According to revPBE+D3, monoclinic AlGaO3 has a volume of the conventional unit cell of 201.1 Å³, a number of formula units Z of 4 and a volume per atom of 10.05 Å³.

At the r2SCAN+rVV10 level, Na1 Sb1 (Cmcm) shows a volume of the conventional unit cell (Z = 4) of 236.4 Å³.